With r²SCAN, we obtain for U<sub>4</sub>SeS in P-6m2, no. 187 a volume of the unit cell of 121.9 Å³ and a number of formula units Z of 1.
Calculations on Cu<sub>4</sub>O(PO<sub>4</sub>)<sub>2</sub> in P-1, no. 2 with r²SCAN yield a volume of the unit cell (30 atoms) of 338.4 Å³.